First-principles data

[r2SCAN+U] K3CaPu2O6 (C2/m): formation energy relative to the convex hull = 0.0 meV/atom, density of states at the Fermi level = 0.31 per eV per atom, γ_bare = 8.8 mJ/(mol K²), crystal density = 6.13 g/cc, density of states at the Fermi energy including spin-orbit interaction = 0.39 per eV per atom
[r2SCAN+rVV10] C2H8B2F6LiNO (Cmcm): Cv (T = 50 K) = 46 J/(mol K), Cv (T = 100 K) = 105 J/(mol K), Cv (T = 200 K) = 193 J/(mol K), Cv (T = 298 K) = 252 J/(mol K), Cv (T = 600 K) = 361 J/(mol K), Cv (T = 1000 K) = 426 J/(mol K)
[r2SCAN] LaIrSiP (P4/nmm): formation energy relative to the convex hull = 0.0 meV/atom, crystal binding energy relative to isolated atoms = 6.09 eV atom⁻¹, density of states at the Fermi level = 0.34 per eV per atom, γ_bare = 3.24 mJ/(mol K²), crystal density = 8.09 g/cc, heat of formation with spin-orbit effects included = -1.297 eV atom⁻¹
[r2SCAN] Cr3FeP4 (Pm): formation energy relative to the convex hull = 58 meV/atom, crystal binding energy relative to isolated atoms = 4.07 eV atom⁻¹, density of states at the Fermi level = 0.34 per eV per atom, γ_bare = 6.40 mJ/(mol K²), crystal density = 5.34 g/cc
[r2SCAN+U] La2NiPtO6 (P2_1/c): phonon entropy Sph(50 K) = 17 J/(mol K), phonon entropy Sph(100 K) = 60 J/(mol K), phonon entropy Sph(200 K) = 150 J/(mol K), phonon entropy Sph(298 K) = 224 J/(mol K), phonon entropy Sph(600 K) = 379 J/(mol K), phonon entropy Sph(1000 K) = 501 J/(mol K)
[r2SCAN, harmonic, at constant volume] RbSbTeO6 (Imma), element: Rb: harmonic heat capacity CV at 298 K (r2SCAN) = 168.3 J/(mol K)
[PBEsol+DMFT] TiPtCu4 (F-43m): Sommerfeld coefficient γ = 4.056 mJ/(mol K²)
[r2SCAN] BaRuGe3 (I4mm): formation energy relative to the convex hull = 120 meV/atom, crystal binding energy relative to isolated atoms = 4.39 eV atom⁻¹, density of states at the Fermi level = 0.54 per eV per atom, γ_bare = 6.40 mJ/(mol K²), crystal density = 7.07 g/cc
[r2SCAN+rVV10] BaSr2Zn2Si2 (R-3m): formation energy relative to the convex hull = 42 meV/atom, crystal binding energy relative to isolated atoms = 3.16 eV atom⁻¹, density of states at the Fermi level = 0.31 per eV per atom, γ_bare = 5.11 mJ/(mol K²), crystal density = 3.98 g/cc
[r2SCAN+rVV10] amorphous 57ZnO·30SiO2·13GeO2 (remark: a learned potential made the glass): vibrational contribution to the entropy at 300 K = 2.36 k_B per atom, ZPE = 78.0 meV/atom
[r2SCAN] La2ZrPt3Ge4 (P-4m2): formation energy relative to the convex hull = 71 meV/atom, crystal binding energy relative to isolated atoms = 5.64 eV atom⁻¹, density of states at the Fermi level = 0.40 per eV per atom, γ_bare = 9.4 mJ/(mol K²), crystal density = 10.14 g/cc, heat of formation with spin-orbit effects included = -1.022 eV atom⁻¹
[r2SCAN] YCu2Si2 (P4/nmm): formation energy relative to the convex hull = 74 meV/atom, crystal binding energy relative to isolated atoms = 4.81 eV atom⁻¹, density of states at the Fermi level = 0.32 per eV per atom, γ_bare = 3.80 mJ/(mol K²), crystal density = 5.80 g/cc